Computed values

Calculations on VNBr in Cmmm with DFT-PBE yield a unit cell volume (Z = 4) of 183.6 Å³. Calculations on ordered PtGe₀.₅Si₀.₅ in Pmn2₁ with DFT (LDA) yield a unit cell volume of 121.9 Å³ and a number of atoms in the cell of 8. With vdW-DF2, we obtain for cubic perovskite KMnF₃ a unit cell volume (Z = 1) of 78.05 Å³. Calculations on rubidium lanthanum gold oxide (RbLaAu₄O₈) in I4̄ with DFT-PBEsol yield a unit cell volume of 401.7 Å³ and a number of formula units Z of 2. Calculations on intermetallic TaAl in P4/mmm with DFT-PBEsol yield a unit cell volume of 32.77 Å³ and a number of atoms in the cell of 2. With DFT-r2SCAN, we obtain for EuCdSbH in P4/nmm a unit cell volume of 175.5 Å³ and a number of formula units Z of 2. Calculations on yttrium zirconium germanide (YZrGe) in I4/mmm with DFT-r2SCAN yield a unit cell volume of 275.3 Å³ and a number of formula units Z of 4. Calculations on GeHfO4 in C2221 with DFT-r2SCAN yield a unit cell volume (Z = 4) of 603.7 Å³. With r²SCAN+D3(BJ), we obtain for Si₄C₃Ge in Pmn2₁ a unit cell volume (16 atoms) of 197.8 Å³ and a volume per atom of 12.36 Å³. With DFT-r2SCAN, we obtain for NaInO2 in R-3m a unit cell volume (hexagonal axes) of 148.5 Å³ and a number of formula units Z of 3. Calculations on aragonite CaCO₃ in Pnma with DFT-PBE yield a unit cell volume of 233.6 Å³ and a number of formula units Z of 4. With rev-vdW-DF2, we obtain for InGa2N3 in P63/mcm a unit cell volume of 206.4 Å³ and a number of formula units Z of 2. With r²SCAN+D4, we obtain for Hg2Be3S5 in R3m a unit cell volume (hexagonal axes) of 547.5 Å³ and a number of atoms in the cell of 30. Calculations on LiAgAlGaS₄ in I4̄ with DFT-PBEsol yield a unit cell volume (16 atoms) of 323.7 Å³. With r²SCAN+rVV10, we obtain for C₄H₇NO₆ in P2₁/c a unit cell volume of 612.7 Å³ and a number of formula units Z of 4. With PET-OMat-S (machine-learned potential), we obtain for intermetallic VNi₃ in R3̄m a unit cell volume (hexagonal axes) of 402.6 Å³ and a number of atoms in the cell of 36. Calculations on graphite (C) in P63/mmc with GFN1-xTB (tight binding) yield a unit cell volume (4 atoms) of 34.08 Å³ and a volume per atom of 8.519 Å³. Calculations on rock-salt SrO in Fm3̄m with DFT (LDA) yield a unit cell volume of 131.0 Å³ and a number of atoms in the cell of 8. With DFT-r2SCAN, we obtain for copper scandium oxide (Cu₃ScO₃) in P6₃/mcm a unit cell volume of 163.1 Å³ and a number of formula units Z of 2. Calculations on tantalum titanium vanadium selenide (Ta₂TiVSe₈) in C2/m with DFT-PBEsol yield a unit cell volume (Z = 2) of 493.9 Å³ and a volume per atom of 20.58 Å³. Calculations on SnBiSe3 in P21/m with DFT-PBEsol yield a unit cell volume of 282.0 Å³, a number of atoms in the cell of 10 and a volume per atom of 28.20 Å³. Calculations on intermetallic Y₃Pd₂Al in P4/mmm with SevenNet-l3i5 (machine-learned potential) yield a unit cell volume of 135.0 Å³ and a number of formula units Z of 1. Calculations on Cu₄Se₅S in Pmmn with DFT-r2SCAN yield a unit cell volume of 386.0 Å³ and a number of formula units Z of 2. Calculations on nickel gallium oxide (NiGaO₃) in R3m with r²SCAN+U yield a unit cell volume (hexagonal axes, 15 atoms) of 150.3 Å³ and a volume per atom of 10.02 Å³. With vdW-DF3-opt2, we obtain for zinc sulfide (ZnS) in P4₂/mnm a unit cell volume (Z = 4) of 164.5 Å³ and a volume per atom of 20.56 Å³. With DFT-r2SCAN, we obtain for NbMo₃C₂N₂ in P3m1 a unit cell volume of 83.45 Å³ and a number of formula units Z of 1. Calculations on LuCo4Au in F-43m with DFT-r2SCAN yield a unit cell volume (24 atoms) of 332.2 Å³. With r²SCAN+rVV10, we obtain for rubidium copper telluride (RbCuTe) in P6̄m2 a unit cell volume (3 atoms) of 90.72 Å³. With PET-OMat-S (machine-learned potential), we obtain for Mg2Cd2HgS5 in P3m1 a unit cell volume of 501.7 Å³ and a number of formula units Z of 2. Calculations on Mg₃ZnSTe₃ in Pmm2 with SevenNet-0 (machine-learned potential) yield a unit cell volume of 239.7 Å³ and a number of formula units Z of 1. With r²SCAN+rVV10, we obtain for lanthanum antimonide (La₂Sb) in I4/mmm a unit cell volume of 185.8 Å³, a number of formula units Z of 2 and a volume per atom of 30.96 Å³. Calculations on calcite-type FeBO₃ with DFT-PBEsol yield a unit cell volume (hexagonal axes) of 264.0 Å³ and a number of formula units Z of 6.